Simulation summary

formula & symmetry & functional & result \\
\hline
AlOsSb & Cmce & r²SCAN+rVV10 & volume of the conventional unit cell 885.1 Å³; number of formula units Z 16; volume per atom 18.44 Å³ \\
InSSbTe₂ & C2/m & DFT (LDA) & unit-cell volume 556.4 Å³; number of atoms in the cell 20; volume per atom 27.82 Å³ \\
Cu₄Lu & I4/m & DFT (PBEsol) & unit cell volume (Z = 2) 139.5 Å³ \\
BrF₂Rb & R-3m & vdW-DF-cx & conventional cell volume (hexagonal axes, 12 atoms) 311.4 Å³ \\
As₃Cd₄Rb & C2/m & SevenNet-l3i5 (machine-learned potential) & unit cell volume (Z = 2) 454.8 Å³ \\
ZrO2 & Pca21 & PET-MAD-S 1.6 (machine-learned potential) & unit-cell volume (12 atoms) 136.4 Å³ \\
OSiSr₃ & Imma & DFT (LDA) & volume of the unit cell (Z = 4) 478.6 Å³ \\
AgAl₄ & R-3m & HISS & unit-cell volume (hexagonal axes, Z = 3) 245.5 Å³; volume per atom 16.37 Å³ \\
Cl₄F₂Na₃Sc & I4/mmm & DFT (PBE) & cell volume (Z = 2) 612.9 Å³ \\
CSi₇ & I-42m & GFN1-xTB (tight binding) & unit-cell volume 299.6 Å³; number of formula units Z 2 \\
Ba₆S₄Se & C2/m & DFT (PBEsol) & cell volume V (22 atoms) 778.6 Å³ \\
high quartz (O₂Si) & - & r²SCAN+rVV10 & unit-cell volume 122.2 Å³; number of formula units Z 3; volume per atom 13.57 Å³ \\